Simulation summary

BiInRuO6 in P-31c was studied in r2SCAN, where its bismuth 6s occupation number per atom equals 1.6, its barycentre of the filled part of the Bi 6s band referenced to the Fermi energy equals -8.77 eV, its bismuth 6p occupation number per atom equals 1.2, its barycentre of the filled part of the Bi 6p band referenced to the Fermi energy equals -4.51 eV, its indium 5s occupation number per atom equals 0.5 and its barycentre of the filled part of the In 5s band referenced to the Fermi energy equals -5.35 eV.
Within r²SCAN+rVV10, PbSiH2F8 in C2/m is found to have a hydrogen 1s occupation number per atom of 0.3, a H 1s-band center vs. VBM (occupied states) of -6.36 eV, a fluorine 2p occupation number per atom of 5.6 and a F 2p-band center vs. VBM (occupied states) of -2.53 eV.
Within r2SCAN, Ca2PdAu in P4/mmm is found to have a palladium 4d occupation number per atom of 9.7, a barycentre of the filled part of the Pd 4d band referenced to the Fermi energy of -2.76 eV, a gold 5d occupation number per atom of 9.8 and a barycentre of the filled part of the Au 5d band referenced to the Fermi energy of -4.80 eV.
Within r²SCAN+U, Fe3Cr2Ti(PO4)6 in P1 is found to have an iron 3d occupation number per atom of 5.6, a Fe 3d-band center vs. VBM (occupied states) of -7.93 eV, a chromium 3d occupation number per atom of 4.1, a Cr 3d-band center vs. VBM (occupied states) of -3.41 eV, a titanium 3d occupation number per atom of 1.9 and a Ti 3d-band center vs. VBM (occupied states) of -6.44 eV.
Within r2SCAN, Ba3Be2O5 in P2_1/c is found to have a barium 5p occupation number per atom of 5.9, a Ba 5p-band center vs. VBM (occupied states) of -10.58 eV, an oxygen 2p occupation number per atom of 5.3 and an O 2p-band center vs. VBM (occupied states) of -1.36 eV.
PdSeS in P3m1 was studied in r²SCAN+rVV10, where its palladium 4d occupation number per atom equals 8.6, its barycentre of the filled part of the Pd 4d band referenced to the Fermi energy equals -4.20 eV, its selenium 4p occupation number per atom equals 4.2, its barycentre of the filled part of the Se 4p band referenced to the Fermi energy equals -3.74 eV, its sulfur 3p occupation number per atom equals 4.4 and its barycentre of the filled part of the S 3p band referenced to the Fermi energy equals -3.68 eV.
LaY2SnN in P4/mmm was studied in r2SCAN, where its lanthanum 5d occupation number per atom equals 2.1, its barycentre of the filled part of the La 5d band referenced to the Fermi energy equals -2.49 eV, its lanthanum 4f occupation number per atom equals 0.2, its barycentre of the filled part of the La 4f band referenced to the Fermi energy equals -2.30 eV, its yttrium 4d occupation number per atom equals 1.8 and its barycentre of the filled part of the Y 4d band referenced to the Fermi energy equals -2.32 eV.
BaPt2Cu in R-3m was studied in r2SCAN, where its barium 5p occupation number per atom equals 6.0, its barycentre of the filled part of the Ba 5p band referenced to the Fermi energy equals -13.75 eV, its platinum 5d occupation number per atom equals 9.2, its barycentre of the filled part of the Pt 5d band referenced to the Fermi energy equals -3.06 eV, its copper 3d occupation number per atom equals 9.7 and its barycentre of the filled part of the Cu 3d band referenced to the Fermi energy equals -2.60 eV.
Within r2SCAN, HgScPuO6 in P-31c is found to have a mercury 5d occupation number per atom of 9.9, a Hg 5d-band center vs. VBM (occupied states) of -4.80 eV, a scandium 3d occupation number per atom of 1.1, a Sc 3d-band center vs. VBM (occupied states) of -2.51 eV, a plutonium 6d occupation number per atom of 1.6 and a Pu 6d-band center vs. VBM (occupied states) of -3.59 eV.
Cu4PtO5 in P2/m was studied in r²SCAN+U, where its copper 3d occupation number per atom equals 9.3, its barycentre of the filled part of the Cu 3d band referenced to the Fermi energy equals -5.01 eV, its platinum 5d occupation number per atom equals 8.2, its barycentre of the filled part of the Pt 5d band referenced to the Fermi energy equals -3.59 eV, its oxygen 2p occupation number per atom equals 5.1 and its barycentre of the filled part of the O 2p band referenced to the Fermi energy equals -5.39 eV.
Rb2InRhO4 in P-3m1 was studied in r2SCAN, where its rubidium 4p occupation number per atom equals 5.9, its Rb 4p-band center vs. VBM (occupied states) equals -11.49 eV, its indium 5s occupation number per atom equals 0.6, its In 5s-band center vs. VBM (occupied states) equals -5.50 eV, its indium 5p occupation number per atom equals 0.7 and its In 5p-band center vs. VBM (occupied states) equals -3.73 eV.
Within r2SCAN, Mg3NiIn3Ge2 in P-62m is found to have a nickel 3d occupation number per atom of 9.0, a barycentre of the filled part of the Ni 3d band referenced to the Fermi energy of -2.04 eV, an indium 5s occupation number per atom of 1.2, a barycentre of the filled part of the In 5s band referenced to the Fermi energy of -6.16 eV, an indium 5p occupation number per atom of 2.5 and a barycentre of the filled part of the In 5p band referenced to the Fermi energy of -3.93 eV.
NiPtCuIn in F-43m was studied in r2SCAN, where its nickel 3d occupation number per atom equals 9.0, its barycentre of the filled part of the Ni 3d band referenced to the Fermi energy equals -1.41 eV, its platinum 5d occupation number per atom equals 9.1, its barycentre of the filled part of the Pt 5d band referenced to the Fermi energy equals -3.62 eV, its copper 3d occupation number per atom equals 9.7 and its barycentre of the filled part of the Cu 3d band referenced to the Fermi energy equals -2.65 eV.
WMo3Cr4 in Pmmm was studied in r2SCAN, where its tungsten 5d occupation number per atom equals 4.9, its barycentre of the filled part of the W 5d band referenced to the Fermi energy equals -3.11 eV, its molybdenum 4d occupation number per atom equals 5.2, its barycentre of the filled part of the Mo 4d band referenced to the Fermi energy equals -3.01 eV, its chromium 3d occupation number per atom equals 5.1 and its barycentre of the filled part of the Cr 3d band referenced to the Fermi energy equals -2.34 eV.
Within r2SCAN, Ba8Sr6Ni in R-3 is found to have a barium 5p occupation number per atom of 6.0, a barycentre of the filled part of the Ba 5p band referenced to the Fermi energy of -14.59 eV, a nickel 3d occupation number per atom of 9.2 and a barycentre of the filled part of the Ni 3d band referenced to the Fermi energy of -1.62 eV.
RbGePo3 in P-1 was studied in r²SCAN+rVV10, where its polonium 6p occupation number per atom equals 4.3 and its Po 6p-band center vs. VBM (occupied states) equals -2.17 eV.
Within r²SCAN+rVV10, Ni5IrTe12 in C2/m is found to have a nickel 3d occupation number per atom of 8.8, a barycentre of the filled part of the Ni 3d band referenced to the Fermi energy of -2.65 eV, an iridium 5d occupation number per atom of 8.1, a barycentre of the filled part of the Ir 5d band referenced to the Fermi energy of -3.02 eV, a tellurium 5s occupation number per atom of 1.9 and a barycentre of the filled part of the Te 5s band referenced to the Fermi energy of -11.77 eV.
Pu2TcPt3Si4 in P-4m2 was studied in r2SCAN, where its plutonium 6d occupation number per atom equals 2.5, its barycentre of the filled part of the Pu 6d band referenced to the Fermi energy equals -3.60 eV, its plutonium 5f occupation number per atom equals 5.3, its barycentre of the filled part of the Pu 5f band referenced to the Fermi energy equals -1.19 eV, its technetium 4d occupation number per atom equals 6.4 and its barycentre of the filled part of the Tc 4d band referenced to the Fermi energy equals -2.10 eV.
Within r²SCAN+rVV10, C18H20N4O8 in P-1 is found to have a carbon 2p occupation number per atom of 2.6, a C 2p-band center vs. VBM (occupied states) of -5.37 eV, a hydrogen 1s occupation number per atom of 0.6, a H 1s-band center vs. VBM (occupied states) of -6.71 eV, an oxygen 2p occupation number per atom of 4.7 and an O 2p-band center vs. VBM (occupied states) of -3.52 eV.
ZnScInS4 in Imma was studied in r2SCAN, where its sulfur 3p occupation number per atom equals 4.9 and its S 3p-band center vs. VBM (occupied states) equals -2.10 eV.
(H3O)AsF6 in P-1 was studied in r²SCAN+rVV10, where its hydrogen 1s occupation number per atom equals 0.4, its H 1s-band center vs. VBM (occupied states) equals -6.83 eV, its arsenic 4s occupation number per atom equals 0.6, its As 4s-band center vs. VBM (occupied states) equals -8.51 eV, its arsenic 4p occupation number per atom equals 0.9 and its As 4p-band center vs. VBM (occupied states) equals -4.54 eV.
Sr4MnFe3O12 in Im-3m was studied in r²SCAN+U, where its manganese 3d occupation number per atom equals 4.8, its barycentre of the filled part of the Mn 3d band referenced to the Fermi energy equals -3.89 eV, its iron 3d occupation number per atom equals 5.6, its barycentre of the filled part of the Fe 3d band referenced to the Fermi energy equals -5.94 eV, its oxygen 2p occupation number per atom equals 5.1 and its barycentre of the filled part of the O 2p band referenced to the Fermi energy equals -2.47 eV.
Ba3Sc2S6 in I4/mmm was studied in r²SCAN+rVV10, where its barium 5p occupation number per atom equals 6.0, its Ba 5p-band center vs. VBM (occupied states) equals -12.47 eV, its scandium 3d occupation number per atom equals 1.7, its sulfur 3p occupation number per atom equals 5.1 and its S 3p-band center vs. VBM (occupied states) equals -2.10 eV.
LaCu4In8 in I4/mmm was studied in r2SCAN, where its indium 5s occupation number per atom equals 1.1, its barycentre of the filled part of the In 5s band referenced to the Fermi energy equals -5.89 eV, its indium 5p occupation number per atom equals 2.2 and its barycentre of the filled part of the In 5p band referenced to the Fermi energy equals -3.82 eV.